Computed values

GeSi$_2$O$_6$ (No. 21) was studied in DFT (PBE), where its cell volume V equals 268.1 Å³, its number of formula units Z equals 2 and its volume per atom equals 14.89 Å³.

GaZn$_8$Pd$_{24}$La$_{12}$ (No. 221) was studied in DFT (r2SCAN), where its unit cell volume equals 913.9 Å³ and its number of atoms in the cell equals 45.

Cd5S3Se2 (Imm2) was studied in hybrid DFT (HSE06), where its unit cell volume equals 536.5 Å³ and its number of formula units Z equals 2.

Within r2SCAN+rVV10, V$_2$HfC (No. 129) is found to have a volume of the conventional unit cell (8 atoms) of 107.4 Å³.